Simulation summary

Task: estimate the DFT-LDA result for potassium gallium bromide (K4GaBr5) in I4.
Answer: unit cell volume 623.9 Å³ and number of atoms in the cell 20

Q: What does SevenNet-l3i5 (machine-learned potential) give for indium gallium antimonide (InGaSb2) in P3m1?
A: The conventional cell volume is 132.9 Å³ and the number of formula units Z is 1.

Q: What does vdW-DF3-opt2 give for V5Si3 in I4/mcm?
A: The volume of the unit cell is 411.2 Å³ and the number of formula units Z is 4.

Q: What does PET-OMat-S (machine-learned potential) give for the Ni-Ag-Sn compound Ni2AgSn in Fm-3m?
A: The unit cell volume is 235.3 Å³ and the number of formula units Z is 4.

Q: What does GGA-PBEsol give for HfFe2 in Fd-3m?
A: The unit cell volume is 324.5 Å³, the number of atoms in the cell is 24 and the volume per atom is 13.52 Å³.

Q: What does r2SCAN+rVV10 give for Ti2CoRuGe2 in Pmc21?
A: The unit cell volume (Z = 2) is 171.3 Å³ and the volume per atom is 14.27 Å³.

Q: What does HSE06 hybrid DFT give for rock-salt lanthanum monosulphide in Fm-3m?
A: The cell volume is 201.0 Å³ and the number of atoms in the cell is 8.

Q: What does MACE-MPA-0 (machine-learned potential) give for Pb2CdSnSe4 in P2/m?
A: The cell volume (8 atoms) is 222.1 Å³.

Task: estimate the DFT-LDA result for NiYSe in Amm2.
Answer: unit cell volume (Z = 2) 101.9 Å³

Q: What does r2SCAN meta-GGA give for hafnium zirconium nitride (Hf2ZrN2) in C2/m?
A: The cell volume V (Z = 2) is 140.7 Å³.

Task: estimate the GGA-PBEsol result for titanium telluride (Ti2Te) in C2/m.
Answer: cell volume 474.3 Å³, number of formula units Z 8 and volume per atom 19.76 Å³

Task: estimate the PET-OMat-S (machine-learned potential) result for BaSrHf2Au4Bi4 in R3m.
Answer: conventional cell volume (hexagonal axes) 1071 Å³ and number of atoms in the cell 36